Computed values

Calculations on LaAgGa2 in Pnma with r2SCAN yield an average net Bader charge per La atom of 1.40 e, an average net Bader charge per Ag atom of -0.50 e and an average net Bader charge per Ga atom of -0.45 e.
Calculations on ScCrRh14 in P4/mmm with r2SCAN yield an average net Bader charge per Sc atom of 1.58 e, an average net Bader charge per Cr atom of 1.01 e and an average net Bader charge per Rh atom of -0.19 e.
With r2SCAN+rVV10, we obtain for Sb5Se8 in F-43m an average net Bader charge per Sb atom of 1.04 e and an average net Bader charge per Se atom of -0.65 e.
With r2SCAN, we obtain for La3Ni4Ga4 in I-43m an average net Bader charge per La atom of 1.31 e, an average net Bader charge per Ni atom of -0.54 e and an average net Bader charge per Ga atom of -0.44 e.
With r2SCAN, we obtain for Au2TiSn in P4/mmm an average net Bader charge per Au atom of -0.75 e, an average net Bader charge per Ti atom of 1.38 e and an average net Bader charge per Sn atom of 0.12 e.
With r2SCAN+rVV10, we obtain for NaTl4Cl5 in C2/m an average net Bader charge per Na atom of 0.88 e, an average net Bader charge per Tl atom of 0.72 e and an average net Bader charge per Cl atom of -0.75 e.
With r2SCAN, we obtain for NiRuRh2 in Pmmm an average net Bader charge per Ni atom of 0.16 e, an average net Bader charge per Ru atom of 0.16 e and an average net Bader charge per Rh atom of -0.16 e.
Calculations on BaReO4 in I41/a with r2SCAN yield an average net Bader charge per Ba atom of 1.69 e, an average net Bader charge per Re atom of 2.66 e and an average net Bader charge per O atom of -1.09 e.
With r2SCAN+U, we obtain for MgFeV(P2O7)2 in P1 an average net Bader charge per Mg atom of 1.79 e, an average net Bader charge per Fe atom of 2.08 e, an average net Bader charge per V atom of 2.06 e, an average net Bader charge per P atom of 3.88 e and an average net Bader charge per O atom of -1.53 e.
With r2SCAN+rVV10, we obtain for C18H26N4O10S2 in P-1 an average net Bader charge per C atom of 0.20 e, an average net Bader charge per H atom of 0.29 e, an average net Bader charge per O atom of -1.37 e, an average net Bader charge per N atom of -1.33 e and an average net Bader charge per S atom of 4.05 e.
With r2SCAN+rVV10, we obtain for DyAgTe2 in P-421m an average net Bader charge per Ag atom of 0.12 e, an average net Bader charge per Dy atom of 1.77 e and an average net Bader charge per Te atom of -0.94 e.
With r2SCAN, we obtain for Y2Ir7B3 in P6/mmm an average net Bader charge per Y atom of 1.82 e, an average net Bader charge per Ir atom of -0.56 e and an average net Bader charge per B atom of 0.10 e.
Calculations on La8Co3Pt2 in C2/m with r2SCAN yield an average net Bader charge per La atom of 1.06 e, an average net Bader charge per Co atom of -1.53 e and an average net Bader charge per Pt atom of -1.95 e.
Calculations on C14H14Cl2CoN4 in P21 with r2SCAN+rVV10 yield an average net Bader charge per Co atom of 1.21 e, an average net Bader charge per C atom of 0.16 e, an average net Bader charge per N atom of -0.85 e, an average net Bader charge per H atom of 0.09 e and an average net Bader charge per Cl atom of -0.69 e.
With r2SCAN, we obtain for RbNiVS3 in P21/m an average net Bader charge per Rb atom of 0.82 e, an average net Bader charge per Ni atom of 0.50 e, an average net Bader charge per V atom of 1.57 e and an average net Bader charge per S atom of -0.96 e.
Calculations on Sc4Ta2In3C3 in C2/c with r2SCAN yield an average net Bader charge per Sc atom of 1.59 e, an average net Bader charge per Ta atom of 1.32 e, an average net Bader charge per In atom of -0.88 e and an average net Bader charge per C atom of -2.12 e.
With r2SCAN+rVV10, we obtain for La14CSb8O7 in P4bm an average net Bader charge per La atom of 1.78 e, an average net Bader charge per C atom of -1.86 e, an average net Bader charge per Sb atom of -1.67 e and an average net Bader charge per O atom of -1.38 e.
With r2SCAN+rVV10, we obtain for Ac2IrBr in R-3m an average net Bader charge per Ac atom of 1.58 e, an average net Bader charge per Ir atom of -2.27 e and an average net Bader charge per Br atom of -0.88 e.
Calculations on Ba3Mg2Cu2P4 in P-3m1 with r2SCAN yield an average net Bader charge per Ba atom of 1.32 e, an average net Bader charge per Mg atom of 1.60 e, an average net Bader charge per Cu atom of 0.00 e and an average net Bader charge per P atom of -1.79 e.
With r2SCAN, we obtain for Ca2La3N4 in C2/m an average net Bader charge per Ca atom of 1.36 e, an average net Bader charge per La atom of 1.59 e and an average net Bader charge per N atom of -1.87 e.
With r2SCAN+rVV10, we obtain for C5H9N3S in P-1 an average net Bader charge per C atom of 0.29 e, an average net Bader charge per H atom of 0.19 e, an average net Bader charge per N atom of -1.00 e and an average net Bader charge per S atom of -0.15 e.
Calculations on Cu2AgAu8 in Cmmm with r2SCAN yield an average net Bader charge per Cu atom of 0.36 e, an average net Bader charge per Ag atom of 0.30 e and an average net Bader charge per Au atom of -0.13 e.
With r2SCAN, we obtain for ZnBiP14 in Pnma an average net Bader charge per Zn atom of 0.69 e, an average net Bader charge per Bi atom of 0.79 e and an average net Bader charge per P atom of -0.11 e.
Calculations on C10H8Cl2Fe in C2/c with r2SCAN+rVV10 yield an average net Bader charge per Fe atom of 0.82 e, an average net Bader charge per C atom of -0.11 e, an average net Bader charge per H atom of 0.09 e and an average net Bader charge per Cl atom of -0.25 e.